Calculations on Fe₃Ni₇ (space group #12) with PBEsol+DMFT yield a largest paramagnetic-state d-shell local moment at long times of 2.544 Bohr magnetons and a maximum equal-time d-shell moment of 2.760 Bohr magnetons.

With PBEsol+DMFT, we obtain for NbS (space group #187) a largest paramagnetic-state d-shell local moment at long times of 0.124 Bohr magnetons, a maximum equal-time d-shell moment of 1.718 Bohr magnetons and a quasiparticle mass enhancement factor m*/mb of 1.120.

Calculations on Ca₃Fe₂O₅Br₂ (space group #139) with PBEsol+DMFT yield a largest paramagnetic-state d-shell local moment at long times of 4.600 Bohr magnetons and a maximum equal-time d-shell moment of 4.636 Bohr magnetons.

With PBEsol+DMFT, we obtain for MoO₂ (space group #225) a largest paramagnetic-state d-shell local moment at long times of 1.875 Bohr magnetons and a maximum equal-time d-shell moment of 2.197 Bohr magnetons.

With PBEsol+DMFT, we obtain for RhCo8 (space group I4/mmm) a largest paramagnetic-state d-shell local moment at long times of 0.702 Bohr magnetons, a maximum equal-time d-shell moment of 1.614 Bohr magnetons and a quasiparticle mass enhancement factor m*/mb of 2.079.

With PBEsol+DMFT, we obtain for RuTiTaO₆ (space group #102) (-1.5% biaxial strain parallel to (001)) a largest paramagnetic-state d-shell local moment at long times of 0.910 Bohr magnetons and a maximum equal-time d-shell moment of 1.404 Bohr magnetons.

With PBEsol+DMFT, we obtain for CaCo₂Si₂ (space group #139) a largest paramagnetic-state d-shell local moment at long times of 0.073 Bohr magnetons, a maximum equal-time d-shell moment of 1.349 Bohr magnetons and a quasiparticle mass enhancement factor m*/mb of 1.213.

With PBEsol+DMFT, we obtain for Hf₃Zr₃PdSb₂ (space group #189) (+1.5% biaxial strain parallel to (0001)) a largest paramagnetic-state d-shell local moment at long times of 0.017 Bohr magnetons, a maximum equal-time d-shell moment of 0.892 Bohr magnetons and a quasiparticle mass enhancement factor m*/mb of 1.002.

With PBEsol+DMFT, we obtain for ordered VAuAl₁.₅Ga₀.₅ (space group #69) a largest paramagnetic-state d-shell local moment at long times of 1.144 Bohr magnetons, a maximum equal-time d-shell moment of 2.208 Bohr magnetons and a quasiparticle mass enhancement factor m*/mb of 2.183.

Calculations on Pd₇Al (space group #225) with PBEsol+DMFT yield a largest paramagnetic-state d-shell local moment at long times of 0.080 Bohr magnetons, a maximum equal-time d-shell moment of 0.715 Bohr magnetons and a quasiparticle mass enhancement factor m*/mb of 1.158.

Calculations on a substitutional Zr impurity at the Hf site (Zr_Hf) (14-fold site) in Hf₃Ru₄Al (space group #166) (1/12 substitution) with PBEsol+DMFT yield a largest paramagnetic-state d-shell local moment at long times of 0.050 Bohr magnetons and a maximum equal-time d-shell moment of 1.442 Bohr magnetons.

Calculations on TiV₂MoSi₂ (space group #6) with PBEsol+DMFT yield a largest paramagnetic-state d-shell local moment at long times of 0.301 Bohr magnetons, a maximum equal-time d-shell moment of 1.888 Bohr magnetons and a quasiparticle mass enhancement factor m*/mb of 1.218.